{"formula": "Co4Al3Si", "sg": "P4/mmm", "xc": "DFT-r2SCAN", "CIELAB lightness L*": 72, "a* value": -2, "b* value": 4}
{"formula": "Ti2RuPt5", "sg": "Pbam", "xc": "DFT-r2SCAN", "CIELAB lightness L*": 83, "a* value": 0.00, "b* value": -5, "metric chroma C*ab": 5}
{"formula": "plutonium diboride", "sg": "P6/mmm", "xc": "DFT-r2SCAN", "CIELAB lightness L*": 79, "a* value": -2, "b* value": 5, "metric chroma C*ab": 5}
{"formula": "NdCo2As2", "sg": "I4/mmm", "xc": "DFT-r2SCAN", "CIELAB lightness L*": 72, "a* value": 2, "b* value": 3, "metric chroma C*ab": 3}
{"formula": "HfTi2AlC", "sg": "P4/mmm", "xc": "DFT-r2SCAN", "CIELAB lightness L*": 76, "a* value": 0.00, "b* value": -4, "metric chroma C*ab": 4}
{"formula": "Ba2PdPt3Ge4", "sg": "P-4m2", "xc": "DFT-r2SCAN", "CIELAB lightness L*": 79, "a* value": 5, "b* value": 12, "metric chroma C*ab": 13}
{"formula": "Pt6CuSb", "sg": "P4/mmm", "xc": "DFT-r2SCAN", "CIELAB lightness L*": 84, "a* value": 2, "b* value": 2, "metric chroma C*ab": 2}
{"formula": "La2Pd2Sb", "sg": "P4/mbm", "xc": "DFT-r2SCAN", "CIELAB lightness L*": 72, "a* value": 7, "b* value": 1, "metric chroma C*ab": 7}